Computed values

- monoclinic Hf2GaN in Cm: r²SCAN+SOC volume of the unit cell (8 atoms) 123.2 Å³